First-principles data

Crystal; Space group; Theory; Fröhlich binding energy for holes [meV]; Electron Fröhlich polaron binding energy [meV]
Cu2SiSe3; #9; r2SCAN; 8; 4
SnZn2SiAs4; #82; r2SCAN; 5; 2